DFT results

Crystal & Symmetry & Functional & Result \\
\hline
monoclinic TiP$_2$O$_7$ & #7 & r2SCAN+rVV10 & volume of the conventional unit cell (Z = 4) 539.6 Å³; volume per atom 13.49 Å³ \\
tetragonal SrPo$_2$ & #140 & r²SCAN & unit cell volume 460.1 Å³; number of formula units Z 4 \\
K6NCl3 & Fm-3m & GGA-PBEsol & volume of the unit cell 1408 Å³; number of formula units Z 4 \\
Ge2NiCl6 & P-3 & DFT-LDA & volume of the unit cell (9 atoms) 197.7 Å³ \\
red ZnP$_2$ & - & r2SCAN+rVV10 & unit cell volume (24 atoms) 466.8 Å³; volume per atom 19.45 Å³ \\
tetragonal Zr$_2$Si & #140 & SevenNet-l3i5 (machine-learned potential) & unit-cell volume (Z = 4) 234.1 Å³ \\
monoclinic Na$_3$SrNbO$_5$ & #12 & r2SCAN+rVV10 & unit cell volume 561.6 Å³; number of formula units Z 4 \\
Ta2AlC MAX phase & P63/mmc & HISS+SOC & cell volume V 112.8 Å³; number of formula units Z 2 \\